Task: estimate the PET-OMat-S (machine-learned potential) result for half-Heusler TiRhBi.
Answer: volume of the unit cell (Z = 4) 248.3 Å³

Q: What does r2SCAN give for Be17 Pd2 (space group #187)?
A: The volume of the conventional unit cell is 165.9 Å³ and the number of formula units Z is 1.

Task: estimate the r2SCAN result for cubic spinel cadmium indium oxide.
Answer: volume of the conventional unit cell (Z = 8) 779.0 Å³

Task: estimate the mBEEF result for Ta2NbMo3 (space group R-3m).
Answer: unit cell volume (hexagonal axes, Z = 3) 304.9 Å³